Calculated properties

r2SCAN meta-GGA gives cesium indium pyrophosphate [P21/c, #14] (T = 300 K) a cubic force at classical thermal amplitudes (% of harmonic) of 13.
r2SCAN meta-GGA gives orthorhombic magnesium silicon nitride (T = 600 K) a cubic force at classical thermal amplitudes (% of harmonic) of 17, a Γ_4ph as a percentage of Γ_total for heat-carrying phonons of 5 and a tunnelling contribution as a percentage of thermal conductivity of 3.